DFT results

## V2SeS3N6Cl4 in No. 1
HSE06+D3 results
unit-cell volume (16 atoms): 316.1 Å³
volume per atom: 19.75 Å³

## Sr7Sn23Sb2O32 in P1
HSE06 hybrid DFT results
unit-cell volume (64 atoms): 1213 Å³
volume per atom: 18.95 Å³